First-principles data

formula & space group & system & method & distance from manganese to the furthest atom in its first coordination sphere [Å] & mean transverse strain ε$_{trans}$ [%] \\
\hline
Mo6MnFeAl4C4 & Cm & +2.4% uniaxial strain along [010] & DFT (PBEsol) & 1.952 & -0.626 \\